Calculated properties

rhombohedral SrCrI6O18 [R3, rhombohedral] was studied in PBE+U, where its cell volume (hexagonal axes) equals 1235 Å³ and its number of formula units Z equals 3. orthorhombic Ca2Al2Se5 [Ima2, orthorhombic] was studied in PBEsol, where its cell volume (Z = 4) equals 864.2 Å³.